First-principles data

r²SCAN's bands fitted to HSE06's (with spin-orbit coupling) gives Zn₂Sn₂As₃P [C2, monoclinic] an input bandgap (HSE06+SOC) of 0.95 eV.